According to r2SCAN, Rb$_{2}$CuPtO$_{4}$ in Cmmm has a volume of the unit cell of 236.2 Å³, a number of formula units Z of 2 and a volume per atom of 14.76 Å³. At the PBEsol level, double perovskite Cs$_{2}$CuBiCl$_{6}$ in Fm-3m (remark: doubtful) shows a unit-cell volume of 1115 Å³ and a number of formula units Z of 4. According to PET-MAD-S 1.6 (machine-learned potential), GaSbSeTe$_{2}$ in Imm2 has a unit-cell volume (Z = 4) of 544.3 Å³. At the PBE level, ordered PbHf$_{0.5}$Ti$_{0.5}$O$_{3}$ in Amm2 (remark: doubtful) shows a volume of the conventional unit cell (20 atoms) of 278.3 Å³ and a volume per atom of 13.92 Å³.